DFT results

[r2SCAN] V₂MnCo₉ in P4/mmm, #123: saturation magnetic polarisation Js = 1.15 T, electron spin polarisation at εF = -75 %
[r2SCAN] Ba₈In₂Ge in C2/m, #12: saturation magnetic polarisation Js = 0.046 T, electron spin polarisation at εF = 85 %
[r2SCAN] GaCr₄S₈ in F4̄3m, #216: saturation magnetic polarisation Js = 0.53 T, electron spin polarisation at εF = 100 %
[r2SCAN] YbPdAs in P6̄2m, #189: saturation magnetic polarisation Js = 0.082 T, electron spin polarisation at εF = -76 %
[r2SCAN+rVV10] Pb₂U₃S₈ in C2/m, #12: saturation magnetic polarisation Js = 0.19 T, electron spin polarisation at εF = 100 %
[r2SCAN] FeIrTe₄ in P2₁/c, #14: saturation magnetic polarisation Js = 0.24 T, electron spin polarisation at εF = 34 %
[r2SCAN+rVV10] KBe₂PuCl₈ in R3̄, #148: saturation magnetic polarisation Js = 0.20 T
[r2SCAN+rVV10] LiTcBr₆ in C2/m, #12: saturation magnetic polarisation Js = 0.11 T, electron spin polarisation at εF = 98 %
[r2SCAN] Mg₃HfFe₈ in R3m, #160: saturation magnetic polarisation Js = 1.23 T, electron spin polarisation at εF = -52 %
[r2SCAN] VFe₄Pd in F4̄3m, #216: saturation magnetic polarisation Js = 1.23 T, electron spin polarisation at εF = -51 %
[r2SCAN+rVV10] Rb3Pa3US8 in R-3m: saturation magnetic polarisation Js = 0.21 T, electron spin polarisation at εF = 100 %
[r2SCAN+U] ZnMnTa₂O₈ in C2, #5: saturation magnetic polarisation Js = 0.27 T